Simulation summary

DFT-r2SCAN gives Pd4AgTe in P21/m an electron occupation of the 5p subshell per tellurium atom of 3.9 and an E_F-referenced center of mass of the occupied Te 5p partial DOS of -4.86 eV.

DFT-r2SCAN gives monoclinic LaMoON2 in #14 an electron occupation of the 5d subshell per lanthanum atom of 1.2, an E_F-referenced center of mass of the occupied La 5d partial DOS of -4.52 eV, an electron occupation of the 4f subshell per lanthanum atom of 0.2, an E_F-referenced center of mass of the occupied La 4f partial DOS of -3.21 eV, an electron occupation of the 4d subshell per molybdenum atom of 3.9 and an E_F-referenced center of mass of the occupied Mo 4d partial DOS of -4.63 eV.

DFT-r2SCAN predicts that CaPdGa in Pnma has an electron occupation of the 4d subshell per palladium atom of 9.4, an E_F-referenced center of mass of the occupied Pd 4d partial DOS of -3.25 eV, an electron occupation of the 4s subshell per gallium atom of 1.4, an E_F-referenced center of mass of the occupied Ga 4s partial DOS of -6.27 eV, an electron occupation of the 4p subshell per gallium atom of 2.5 and an E_F-referenced center of mass of the occupied Ga 4p partial DOS of -2.34 eV.

r2SCAN+rVV10 predicts that monoclinic C6H6ONBr in #4 has an electron occupation of the 2p subshell per nitrogen atom of 3.5, a band center ε_2p − E_VBM of occupied N states of -3.46 eV, an electron occupation of the 4p subshell per bromine atom of 5.0 and a band center ε_4p − E_VBM of occupied Br states of -2.15 eV.

r2SCAN+rVV10 gives monoclinic Ni5IrSe12 in #12 an electron occupation of the 3d subshell per nickel atom of 8.6, an E_F-referenced center of mass of the occupied Ni 3d partial DOS of -2.87 eV, an electron occupation of the 5d subshell per iridium atom of 7.6, an E_F-referenced center of mass of the occupied Ir 5d partial DOS of -2.89 eV, an electron occupation of the 4p subshell per selenium atom of 4.3 and an E_F-referenced center of mass of the occupied Se 4p partial DOS of -3.64 eV.

DFT-r2SCAN gives Zr8C3O2 in C2/m an electron occupation of the 4d subshell per zirconium atom of 2.9, an E_F-referenced center of mass of the occupied Zr 4d partial DOS of -2.35 eV, an electron occupation of the 2p subshell per carbon atom of 3.2, an E_F-referenced center of mass of the occupied C 2p partial DOS of -3.29 eV, an electron occupation of the 2p subshell per oxygen atom of 4.9 and an E_F-referenced center of mass of the occupied O 2p partial DOS of -6.63 eV.

r2SCAN+rVV10 predicts that trigonal InGaThBr6 in #163 has an electron occupation of the 5s subshell per indium atom of 1.9, a band center ε_5s − E_VBM of occupied In states of -2.44 eV, an electron occupation of the 5p subshell per indium atom of 0.8, an electron occupation of the 4s subshell per gallium atom of 2.0, a band center ε_4s − E_VBM of occupied Ga states of -3.08 eV and an electron occupation of the 4p subshell per gallium atom of 0.9.

r2SCAN+rVV10 predicts that trigonal RbCaAcCl6 in #163 has an electron occupation of the 4p subshell per rubidium atom of 6.0, a band center ε_4p − E_VBM of occupied Rb states of -7.93 eV, an electron occupation of the 6d subshell per actinium atom of 1.5, an electron occupation of the 5f subshell per actinium atom of 0.5, a band center ε_5f − E_VBM of occupied Ac states of -0.69 eV and an electron occupation of the 3p subshell per chlorine atom of 5.6.

DFT-r2SCAN predicts that orthorhombic Y3Ni4Ge4 in #71 has an electron occupation of the 4d subshell per yttrium atom of 2.1, an E_F-referenced center of mass of the occupied Y 4d partial DOS of -2.55 eV, an electron occupation of the 3d subshell per nickel atom of 8.9, an E_F-referenced center of mass of the occupied Ni 3d partial DOS of -1.96 eV, an electron occupation of the 4s subshell per germanium atom of 1.4 and an E_F-referenced center of mass of the occupied Ge 4s partial DOS of -9.16 eV.

DFT-r2SCAN predicts that tetragonal LaNiAuGa2 in #129 has an electron occupation of the 5d subshell per gold atom of 9.6, an E_F-referenced center of mass of the occupied Au 5d partial DOS of -4.87 eV, an electron occupation of the 4s subshell per gallium atom of 1.2, an E_F-referenced center of mass of the occupied Ga 4s partial DOS of -6.39 eV, an electron occupation of the 4p subshell per gallium atom of 2.3 and an E_F-referenced center of mass of the occupied Ga 4p partial DOS of -2.71 eV.

DFT-r2SCAN gives orthorhombic AgAu3 in #65 an electron occupation of the 4d subshell per silver atom of 9.9, an E_F-referenced center of mass of the occupied Ag 4d partial DOS of -4.66 eV, an electron occupation of the 5d subshell per gold atom of 9.8 and an E_F-referenced center of mass of the occupied Au 5d partial DOS of -4.33 eV.

DFT-r2SCAN gives orthorhombic Sc3Zn9Ga2 in #71 an electron occupation of the 3d subshell per scandium atom of 2.2, an E_F-referenced center of mass of the occupied Sc 3d partial DOS of -1.62 eV, an electron occupation of the 3d subshell per zinc atom of 9.9, an E_F-referenced center of mass of the occupied Zn 3d partial DOS of -7.57 eV, an electron occupation of the 4s subshell per gallium atom of 1.5 and an E_F-referenced center of mass of the occupied Ga 4s partial DOS of -6.87 eV.

DFT-r2SCAN gives orthorhombic Mn2Pd3Pt3 in #47 an electron occupation of the 3d subshell per manganese atom of 5.4, an E_F-referenced center of mass of the occupied Mn 3d partial DOS of -2.96 eV, an electron occupation of the 4d subshell per palladium atom of 9.3, an E_F-referenced center of mass of the occupied Pd 4d partial DOS of -2.96 eV, an electron occupation of the 5d subshell per platinum atom of 9.1 and an E_F-referenced center of mass of the occupied Pt 5d partial DOS of -3.19 eV.

DFT-r2SCAN predicts that YAgAu2Al2 in P-3m1 has an electron occupation of the 4d subshell per yttrium atom of 2.1, an E_F-referenced center of mass of the occupied Y 4d partial DOS of -2.49 eV, an electron occupation of the 4d subshell per silver atom of 9.8, an E_F-referenced center of mass of the occupied Ag 4d partial DOS of -5.56 eV, an electron occupation of the 5d subshell per gold atom of 9.6 and an E_F-referenced center of mass of the occupied Au 5d partial DOS of -5.60 eV.

r2SCAN+U gives triclinic Li3CoO3 in #2 an electron occupation of the 3d subshell per cobalt atom of 6.9, a band center ε_3d − E_VBM of occupied Co states of -4.34 eV, an electron occupation of the 2p subshell per oxygen atom of 5.3 and a band center ε_2p − E_VBM of occupied O states of -2.36 eV.

DFT-r2SCAN predicts that CaNiIr2Ga4 in R-3m has an electron occupation of the 3d subshell per nickel atom of 8.9, an E_F-referenced center of mass of the occupied Ni 3d partial DOS of -2.16 eV, an electron occupation of the 5d subshell per iridium atom of 8.1, an E_F-referenced center of mass of the occupied Ir 5d partial DOS of -3.05 eV, an electron occupation of the 4s subshell per gallium atom of 1.2 and an E_F-referenced center of mass of the occupied Ga 4s partial DOS of -7.14 eV.